Within r2SCAN with HSE06 band edges, the ZrAg/4H-SiC(000-1) interface (remark: this method failed its lab check) is found to have an electron injection barrier of 2.19 eV and a hole injection barrier of 0.95 eV.